compound & space group & functional & result \\
\hline
KCoAlCl6 & C2 & r²SCAN+U+rVV10 & energy above hull (E_hull) 50 meV per atom; mass per unit volume 2.48 g/cc \\
RbBe2(BO3)F2 & R32, rhombohedral & DFT-r2SCAN & energy above hull (E_hull) 0.0 meV per atom; cohesive energy of the solid 5.80 eV/atom; mass per unit volume 2.96 g/cc \\
C26H28CoN6O8 & P-1 & r²SCAN+rVV10 & energy above hull (E_hull) 176 meV per atom; cohesive energy of the solid 4.97 eV/atom; mass per unit volume 1.58 g/cc \\
RaHBr & P4/nmm, tetragonal & r²SCAN+rVV10 & energy above hull (E_hull) 0.0 meV per atom; cohesive energy of the solid 3.45 eV/atom; mass per unit volume 6.26 g/cc; formation energy with SOC -1.613 eV/atom \\